## Nb2CoAl3 in Cmmm
DFT (r2SCAN) results
electronic density of states near the Fermi level (within about 0.2 eV): 0.478 states/eV per atom
spin polarization near the Fermi level: -18.14 %
highest spin moment of any atom: 1.708 μ_B

## amorphous Si62B28Ca10 oxynitride with 58% N
r²SCAN+rVV10 results
remark: a learned potential made the glass
harmonic heat capacity at 100 K: 0.222 J/(g K)
harmonic heat capacity at 150 K: 0.374 J/(g K)
harmonic heat capacity at 200 K: 0.512 J/(g K)
harmonic heat capacity at 250 K: 0.632 J/(g K)
harmonic heat capacity at 300 K: 0.734 J/(g K)
harmonic heat capacity at 400 K: 0.893 J/(g K)

## ordered InP0.75Sb0.25, (11-20)-oriented film, thickness ≈ 11 Å, indexed as {110} in the underlying cubic cell, Bi substituted for the outermost Sb
DFT-PBEsol results
mean nearest-neighbor separation: 2.569 Å
height difference Δz between the highest and lowest atoms: 10.05 Å
nearest-neighbor distance between a substituted site and the rest of the film: 2.842 Å

## P4_2/nmc Nb4O5 (100)/F-43m BeTe (110) interface
r²SCAN+rVV10 results
shortest interfacial contact distance: 1.50 Å
interface dipole Δ: -0.770 eV

## R3m GeTe(11-20) on I41/amd HfSiO4(100)
r²SCAN+rVV10 with HSE06 band edges results
valence band lineup (GeTe measured from HfSiO4): 4.56 eV
conduction band lineup (GeTe measured from HfSiO4): -2.03 eV

## Nb2S9 in P-1
r²SCAN+rVV10 results
slope of Eg versus pressure: -102 meV/GPa
calculated band gap volume deformation potential: 1.74 eV
calculated logarithmic volume derivative of the minimum direct bandgap: 1.47 eV
bulk modulus B: 17.1 GPa

## Tb2Ni2Al in Immm
DFT (r2SCAN) results
plasma frequency: 3.84 eV
RMS Fermi velocity: 4.33 ×10⁵ m/s
resistivity–mean free path product (ρλ): 15.2 ×10⁻¹⁶ Ω m²
min. plasma freq.: 2.79 eV
maximum plasma energy ħω_p: 4.72 eV
best-axis ρλ: 11.6 ×10⁻¹⁶ Ω m²

## CuTi2O2(PO4)2 in P2_1/c
DFT (r2SCAN) results
atomic volume: 11.3 Å³/atom

## Y2RuIn in P4/mmm
DFT (r2SCAN) results
interband part of Im ε(ω) at a photon energy of 3 eV: 14
interband part of Im ε(ω) at a photon energy of 5 eV: 7.5

## Cs2MgGeCl6 in Fm-3m
vdW-DF3-opt2 results
min. optical phonon freq. at Γ (imag. as negative): 48.61 cm-1

## monolayer MoTe2 on Ag(110)
r²SCAN+rVV10 results
energy per unit area to separate the interface into unrelaxed slabs: 0.788 J m⁻²
equilibrium interlayer distance deq: 2.65 Å
contact work function: 4.13 eV

## K2LiVO4 in C2/m
DFT (r2SCAN) results
maximum phonon frequency: 919 cm-1
maximum longitudinal phonon frequency at the Gamma point: 919 cm-1
first moment of the normalized phonon density of states: 336 cm-1
Debye temperature from the first moment of the phonon density of states: 645 K
width of the widest forbidden frequency range between phonon bands: 273 cm-1
energy of zero-point lattice vibrations: 62.5 meV per atom

## CsYNiCl6 in P312
hybrid DFT (HSE06) results
magnitude of the largest Ni magnetic moment within atomic spheres: 1.70 μ_B

## LiInF2 in I4/mcm, gap: HSE06, wavelength: 589, thickness: 500
an independent-particle absorption spectrum (r²SCAN+rVV10, shifted to HSE06's gap) results
calculated offset of the absorption edge above Eg: 0.00 eV
birefringence Δn at 589 nm: 1.348

## Ag4In in I4/m, lithium at the silver position, x_Li = 25%
optB88-vdW results
electronic density of states near the Fermi level (within about 0.4 eV): 0.274 states/eV per atom

## Y6NiSi2S14 in P3
DFT (r2SCAN) results
B/G ratio: 2.09
speed of longitudinal sound waves: 5.52 km/s
transverse speed of sound: 2.98 km/s
mean sound velocity vm: 3.33 km/s
Debye temperature: 361 K
minimum lattice contribution to the thermal conductivity: 0.85 W/mK

## BaYCuCoO5 in P4/nmm
r²SCAN+U results
formation energy from the elements: -2.32 eV atom⁻¹

## wurtzite GaN in P63mc, Ca on Ga's site next to a vacancy of Ga
hybrid DFT (HSE06) results
remark: Ca_Ga–v_Ga can rearrange into a lower defect
magnetic moment (q = -3): 1 μ_B

## CeCrP2N6 in C2/c
DFT (r2SCAN) results
magnetic polarization J: 0.22 T
degree of spin polarisation at the Fermi energy: 100 %

## CsCaIBr2 in I4/mcm
r²SCAN+rVV10 results
DOS effective mass md* of the conduction band: 1.9 m_0
effective density of states in the conduction band at 300 K: 6.8e+19 cm⁻³
energy offset of the second conduction band from the first: 0.00 eV
mh*: 2.5 m_0
DOS effective mass m*_DOS (holes): 5.0 m_0
NV (300 K): 2.8e+20 cm⁻³

## B1 TiC
DFT-PBEsol results
formation energy from the elements: -0.91 eV atom⁻¹
observed: formation enthalpy -184.5 kJ/mol (298 K)

## NbSe2Cl2 in P-1, fluorine at the chlorine position, 2i site at (0.16, 0.99, 0.78)
r²SCAN+rVV10 with HSE06 band edges results
remark: further charges may be stable
(+/0) donor level above the valence band: 0.16 eV
(+/0) donor level below the conduction band: 1.72 eV

## FeMnO3 in P2_1/m, under an applied pressure of 8 GPa
PBEsol+DMFT results
largest local d moment surviving at long times in the paramagnet: 3.769 μ_B
instantaneous d-shell moment (maximum over sites): 3.800 μ_B

## CaRh3Ge6 in Cmcm
DFT (r2SCAN) results
per-atom electron population of the occupied Rh(4d) states: 8.4
band center ε_4d − EF of occupied Rh states: -3.36 eV
per-atom electron population of the occupied Ge(4s) states: 1.5
band center ε_4s − EF of occupied Ge states: -8.78 eV
per-atom electron population of the occupied Ge(4p) states: 2.7
band center ε_4p − EF of occupied Ge states: -3.57 eV